Computed values

Co2PdSi6 (P-3m1) by GGA-PBEsol -> unit cell volume (9 atoms) 122.3 Å³, volume per atom 13.59 Å³
Pb(HCO2)2 (Fmm2) by r²SCAN -> cell volume V 541.1 Å³, number of atoms in the cell 36
rhombohedral NaNiO2 by r²SCAN -> unit cell volume (hexagonal axes) 116.4 Å³, number of formula units Z 3, volume per atom 9.697 Å³
PbNbF6 (Fm-3m) by r2SCAN+SOC -> conventional cell volume 707.5 Å³, number of atoms in the cell 32
ZnBeS2 (R3m) by r²SCAN -> conventional cell volume (hexagonal axes, 12 atoms) 204.2 Å³
Sr2CoWO6 (P21/c) by r2SCAN+U -> volume of the conventional unit cell (Z = 2) 250.0 Å³, volume per atom 12.50 Å³
V4Rh4Zn3In (I4mm) by r²SCAN -> cell volume V (24 atoms) 338.6 Å³, volume per atom 14.11 Å³
Nb2VCN2 (I4/mmm) by r²SCAN -> cell volume 124.9 Å³, number of atoms in the cell 12